CoLi2Na2TeO6 (space group C2) by r²SCAN+U => paramagnetic Curie temperature θ_p -2.4 K